Simulation summary

La-Au-Sn compound LaAuSn (P-6m2, no. 187) / r²SCAN / bulk modulus B: 58 GPa
BaZn(BO<sub>3</sub>)F (P-6, no. 174) / r²SCAN / bulk modulus B: 92 GPa
Mg2Pd3Zn2Pb (P63/mmc), no spin / r²SCAN / bulk modulus B: 74 GPa
ZrNbCN (P3m1, no. 156) / PET-MAD-S 1.6 (machine-learned potential) / bulk modulus B: 263 GPa